According to band alignment (HSE06, as a correction to r²SCAN+rVV10), the (010) face of lead monoselenide (PbSe) (Cmcm, No. 63) (remark: the crystal distorts in a learned potential) has a limiting barrier from GaAs by HSE06 of -0.68 eV, a barrier for holes from GaAs by HSE06 at the most stable face of -0.68 eV and a barrier for electrons from GaAs by HSE06 at the most stable face of 0.42 eV.